DFT results

crystal & symmetry & system & functional & result \\
\hline
CrB-type CaSi & - & uniaxial strain ∥ [100]: -1% & r2SCAN & density of states within about 0.2 eV of the Fermi level 0.386 states/eV per atom; mean Fermi velocity 3.894 10⁵ m/s; Drude plasma energy (mean over directions) 2.799 eV; resistivity times mean free path, ρλ (mean over directions) 30.20 10⁻¹⁶ Ω m²; energy relative to the unstrained cell 0.677 meV/atom; uniaxial stress, positive in tension -0.908 GPa \\
LiPbNpBr6 & P-31c & - & r²SCAN+rVV10 & formation energy -1.55 eV per atom \\